First-principles data

Formula, Symmetry, Case, Functional, Result
MoZrTi₂C₄ (112̄0) surface, R3m, film thickness 4.7 Å, PBEsol+DMFT, linear specific heat coefficient γ 11.160 mJ/(mol K²)
Zn₃Sc₂Y₄C₃, C2/c, -, r2SCAN meta-GGA, energy above the ground-state hull 97 meV per atom; cohesive energy per atom 4.72 eV/atom; electronic density of states at the Fermi level N(E_F) 0.62 per eV per atom; bare Sommerfeld coefficient 17.5 mJ/(mol K²); calculated density 4.85 g/cm3
Zr₃MgN, Pm3̄m, -, r2SCAN meta-GGA, lowest ω_opt(Γ) (< 0 if imaginary) 160.4 cm^-1; linear CTE α_avg (300 K) 6.871 ×10⁻⁶ K⁻¹; heat-capacity-weighted average of the mode Grüneisen parameters at 300 K 1.372; Cp (300 K) 112.10 J/(mol K); S at 298.15 K 138.45 J/(mol K)
Pt₄Ni₄Mo, I4/mmm, -, r2SCAN meta-GGA, energy above the ground-state hull 110 meV per atom; cohesive energy per atom 5.31 eV/atom; electronic density of states at the Fermi level N(E_F) 1.08 per eV per atom; bare Sommerfeld coefficient 22.86 mJ/(mol K²); calculated density 15.31 g/cm3; formation energy per atom including spin-orbit coupling -0.085 eV/atom